Computed values

With HSE06+D3(BJ), we obtain for CH3Cl3Sn (Pnma, No. 62) (+1.2% shear strain between [001] and [010]) a calculated lowest direct band-gap energy E_dir of 5.114 eV and a hole effective mass (harmonic mean over directions) of 1.346 m₀.

With HSE06 with r²SCAN's spin-orbit shift, we obtain for 1L-MoxW1−xS2 (x = 0.5)/1L-PtSSe a calculated band gap Eg of PtSSe of 2.11 eV and a calculated band gap Eg of Mo0.5W0.5S2 of 2.05 eV.

With PBEsol+SOC, we obtain for CoAlSi (P4/nmm, No. 129) a calculated band gap of 0.0 eV.

With DFT (r2SCAN), we obtain for Am2O2I (C2/m, No. 12) an incompressibility of 51 GPa.